Computed values

Hf2PdAu3 (space group P4mm) by HISS => unit cell volume 107.2 Å³, number of formula units Z 1